Simulation summary

When AlB3N4 (space group P63mc) is calculated with r2SCAN meta-GGA, the conventional cell volume is 111.6 Å³ and the number of formula units Z is 2.
We ran PBEsol+D3 on trigonal SnTe<sub>2</sub>Zn (space group P3m1, no. 156) and found that its conventional cell volume is 255.2 Å³ and its number of atoms in the cell is 8.
We ran DFT (PBE) on cubic Ga<sub>2</sub>GeLi (space group Fm-3m, no. 225) and found that its conventional cell volume is 296.4 Å³, its number of atoms in the cell is 16 and its volume per atom is 18.52 Å³.
We ran r2SCAN meta-GGA on orthorhombic Ga<sub>2</sub>HfIr (space group Cmcm, no. 63) and found that its conventional cell volume (16 atoms) is 262.1 Å³.
When monoclinic Al<sub>5</sub>Ni<sub>3</sub> (space group C2/m, no. 12) is calculated with DFT (PBEsol), the conventional cell volume is 208.3 Å³ and the number of formula units Z is 2.
We ran r2SCAN meta-GGA on hexagonal CNb<sub>3</sub>Re<sub>3</sub>Si<sub>2</sub> (space group P-62m, no. 189) and found that its conventional cell volume is 124.6 Å³ and its number of formula units Z is 1.
We ran r2SCAN+rVV10 on monoclinic Bi<sub>2</sub>Cl<sub>8</sub>S<sub>2</sub>Zn<sub>3</sub> (space group C2/m, no. 12) and found that its conventional cell volume is 707.9 Å³ and its number of atoms in the cell is 30.
We ran DFT-LDA on W3Li2 (space group I4/mmm) and found that its conventional cell volume is 149.7 Å³ and its number of atoms in the cell is 10.
We ran r2SCAN meta-GGA on tetragonal CrCu<sub>2</sub>S<sub>4</sub>Sn (space group P-42m, no. 111) and found that its conventional cell volume (Z = 1) is 161.2 Å³.
We ran HSE06 hybrid DFT on MgLu2HfO6 (space group R-3) and found that its conventional cell volume (hexagonal axes, 30 atoms) is 376.4 Å³.
We ran PET-MAD-S 1.6 (machine-learned potential) on orthorhombic Ge<sub>3</sub>Sn (space group Imm2, no. 44) and found that its conventional cell volume is 417.7 Å³ and its number of atoms in the cell is 16.
We ran DFT (PBEsol) on half-Heusler MgNaP and found that its conventional cell volume (12 atoms) is 251.9 Å³.
We ran HSE06 hybrid DFT on monoclinic Pb<sub>2</sub>Se<sub>2</sub>SnTe (space group Cm, no. 8) and found that its conventional cell volume (24 atoms) is 738.9 Å³ and its volume per atom is 30.79 Å³.
When tetragonal As<sub>2</sub>K<sub>2</sub>PPt<sub>4</sub> (space group I-4m2, no. 119) is calculated with r2SCAN meta-GGA, the conventional cell volume (18 atoms) is 352.6 Å³.
When Dy<sub>2</sub>NiO<sub>6</sub>Ru double perovskite is calculated with r2SCAN meta-GGA, the conventional cell volume (Z = 2) is 223.6 Å³.
When trigonal Hf<sub>10</sub>In<sub>6</sub>N (space group P-31m, no. 162) is calculated with r2SCAN meta-GGA, the conventional cell volume is 348.2 Å³, the number of formula units Z is 1 and the volume per atom is 20.48 Å³.
We ran rev-vdW-DF2 on orthorhombic NbSe<sub>8</sub>Ta<sub>3</sub> (space group Imm2, no. 44) and found that its conventional cell volume is 533.2 Å³, its number of formula units Z is 2 and its volume per atom is 22.22 Å³.
We ran r2SCAN meta-GGA on hexagonal Co<sub>2</sub>Hf (space group P6<sub>3</sub>/mmc, no. 194) and found that its conventional cell volume (12 atoms) is 163.0 Å³ and its volume per atom is 13.58 Å³.
When trigonal Cs<sub>2</sub>La<sub>2</sub>Se<sub>3</sub>Te (space group P3m1, no. 156) is calculated with SevenNet-0+D3(BJ) (machine-learned potential), the conventional cell volume is 295.5 Å³, the number of formula units Z is 1 and the volume per atom is 36.94 Å³.
When MnTiO4 (space group Cccm) is calculated with r2SCAN+U, the conventional cell volume is 262.3 Å³ and the number of atoms in the cell is 24.
We ran r2SCAN meta-GGA on triclinic Cs<sub>4</sub>Ge<sub>2</sub>O<sub>7</sub>Pd (space group P-1, no. 2) and found that its conventional cell volume is 314.0 Å³ and its number of formula units Z is 1.
When K3BaNb4O12 (space group Im-3m) is calculated with r2SCAN meta-GGA, the conventional cell volume (Z = 2) is 521.2 Å³.
When cubic AlN (space group F-43m, no. 216) is calculated with r2SCAN meta-GGA, the conventional cell volume (8 atoms) is 83.44 Å³.
We ran r2SCAN meta-GGA on monoclinic Cu<sub>2</sub>F<sub>4</sub>Hg (space group C2/c, no. 15) and found that its conventional cell volume (28 atoms) is 425.6 Å³.